First-principles data

Li2MnAlH6 (space group Fm-3m, cubic)
functional: r²SCAN
unit cell volume (Z = 4): 295.6 Å³

CsKH2 (space group R3m, rhombohedral)
functional: vdW-DF
cell volume V (hexagonal axes): 346.0 Å³
number of formula units Z: 3

AuSb2 (space group Fm-3m, cubic)
functional: r²SCAN
cell volume (Z = 4): 319.2 Å³

CsCl-type NiAl
functional: EAM (force field)
unit cell volume: 22.71 Å³
number of formula units Z: 1

Al4P3As (space group P-4m2, tetragonal)
functional: PET-OMat-S (machine-learned potential)
volume of the unit cell: 172.1 Å³
number of atoms in the cell: 8

Rb2PtF6 (space group P-3m1, trigonal)
functional: r²SCAN
unit-cell volume: 146.2 Å³
number of atoms in the cell: 9
volume per atom: 16.25 Å³

Ba3Ir4Ga4 (space group I-43m, cubic)
functional: r²SCAN
cell volume (22 atoms): 491.7 Å³
volume per atom: 22.35 Å³

dolomite CaMgC2O6
functional: GGA-PBE
volume of the conventional unit cell (hexagonal axes): 336.7 Å³
number of formula units Z: 3
volume per atom: 11.22 Å³

Pb5STe4 (space group I4/mmm)
functional: GGA-PBEsol
volume of the conventional unit cell: 639.7 Å³
number of formula units Z: 2
volume per atom: 31.99 Å³

LiIn3Sb2Te2 (space group P-4m2, tetragonal)
functional: r²SCAN
unit cell volume (Z = 1): 274.1 Å³

MgCd3 (space group P-6m2, hexagonal)
functional: RPBE
unit cell volume: 92.56 Å³
number of atoms in the cell: 4

ScNbO4 (space group P21212)
functional: r²SCAN
cell volume: 140.2 Å³
number of atoms in the cell: 12

NaLuW2O8 (space group I-4, tetragonal)
functional: r²SCAN
conventional cell volume: 294.2 Å³
number of atoms in the cell: 24
volume per atom: 12.26 Å³

CaY2GaO (space group P4/mmm, tetragonal)
functional: GGA-PBEsol
conventional cell volume: 100.9 Å³
number of formula units Z: 1
volume per atom: 20.18 Å³

AlBAs2 (space group P-4m2, tetragonal)
functional: GGA-PBEsol
unit cell volume: 72.13 Å³
number of formula units Z: 1
volume per atom: 18.03 Å³

CaPd2P2 (space group Fmmm, orthorhombic)
functional: PET-OMAD-S (machine-learned potential)
cell volume (20 atoms): 325.5 Å³
volume per atom: 16.28 Å³